Ag₄SnBi (F4̄3m, cubic)
functional: PET-MAD-S 1.6 (machine-learned potential)
cell volume V: 507.8 Å³
number of atoms in the cell: 24

Mn₂Au₅O₆ (P3̄1m, trigonal)
functional: PBE+U
cell volume V (Z = 1): 176.0 Å³

Tl₂As (P6̄2m, hexagonal)
functional: PBEsol
cell volume V: 238.8 Å³
number of atoms in the cell: 9

Mg₂GdCu (I4/mmm, tetragonal)
functional: MACE-MPA-0 (machine-learned potential)
cell volume V: 171.7 Å³
number of atoms in the cell: 8